First-principles data

Within r2SCAN+U, rhombohedral AcCo2PaO6 in R-3 is found to have a net magnetization of 0.60 μB per atom. tetragonal CaMg2Sn2 in I4/mmm was studied in r²SCAN, where its unscreened free-carrier plasma energy ħω_p equals 3.27 eV, its minimum Drude plasma frequency over polarization directions equals 2.97 eV, its energy of the lowest plasmon mode equals 11.98 eV, its absorptance averaged over the solar spectrum in the opaque limit equals 51 %, its visible light transmission (VLT) through a 10 nm film equals 19 % and its hyperbolic spectral bandwidth Δ(ħω) equals 0.00 eV.